Computed values

Formula, Symmetry, Method, Result
TcHg2AgF6, "P2/m, monoclinic", DFT-r2SCAN, modulus of the Tc atomic spin moment with SO coupling 1.66 μ_B; total spin magnetization with SOC 2.98 μB per formula unit
Mn2Ni2IrPtAl2, P-4m2, DFT-r2SCAN, modulus of the Mn atomic spin moment with SO coupling 3.78 μ_B; modulus of the Ni atomic spin moment with SO coupling 0.76 μ_B; modulus of the Ir atomic spin moment with SO coupling 0.44 μ_B; modulus of the Pt atomic spin moment with SO coupling 0.26 μ_B; total spin magnetization with SOC 9.74 μB per formula unit